Computed values

Compound	Symmetry	Theory	Volume [Å³/atom]
La2PdPtIn2N2	P21/m, #11	DFT (PBEsol)	19.1